Crystal & Symmetry & Theory & Volume of the unit cell [Å³] & Number of formula units Z & Volume per atom [Å³] \\
\hline
BaMg3Al2 & C2/m & r2SCAN & 650.2 & 4 & 27.09 \\